- FeF₃ (Pm3̄m): r2SCAN+U unit cell volume (Z = 1) 57.28 Å³, volume per atom 14.32 Å³
- Sn₄STe₇ (Pm): rev-vdW-DF2 unit cell volume 387.6 Å³, number of formula units Z 1
- rocksalt VN (Fm3̄m): r2SCAN meta-GGA unit cell volume (Z = 4) 71.36 Å³, volume per atom 8.920 Å³
- Rb₃CrTe₄ (I4̄3m): DFT (PBEsol) unit cell volume (16 atoms) 630.9 Å³
- RbCd₂BO₃BrCl (R3): MACE-MPA-0 (machine-learned potential) volume of the conventional unit cell (hexagonal axes) 742.4 Å³, number of formula units Z 3
- 1T-PtS₂: rev-vdW-DF2 unit cell volume (3 atoms) 54.62 Å³, volume per atom 18.21 Å³
- Cd5S2Se3 (C2/m): MACE-MPA-0 (machine-learned potential) volume of the unit cell 452.1 Å³, number of formula units Z 2
- DyZnTl (P63/mmc): DFT (PBEsol) volume of the conventional unit cell 135.7 Å³, number of formula units Z 2
- Ag₆AlBi (Pmm2): DFT-LDA cell volume V 139.6 Å³, number of formula units Z 1, volume per atom 17.46 Å³
- Ta3VSe8 (P3m1): PBE+D3(BJ) unit cell volume (Z = 1) 245.7 Å³
- AuAgSc₂ (Fm3̄m): optB88-vdW unit cell volume 314.4 Å³, number of formula units Z 4, volume per atom 19.65 Å³
- VWNiIr (Pmmm): r2SCAN meta-GGA unit cell volume 53.20 Å³, number of atoms in the cell 4
- Ga₃PAsSb (Cmc2₁): HSE06 hybrid DFT volume of the conventional unit cell 572.9 Å³, number of atoms in the cell 24, volume per atom 23.87 Å³
- Cs₃AgCl₄ (I4̄3m): r2SCAN meta-GGA volume of the conventional unit cell 549.6 Å³, number of formula units Z 2
- ordered Ba₀.₂Sr₀.₈O (I4/m): r2SCAN+rVV10 unit cell volume (20 atoms) 355.8 Å³
- SnP4F2 (Pm): optB86b-vdW conventional cell volume 132.7 Å³, number of atoms in the cell 7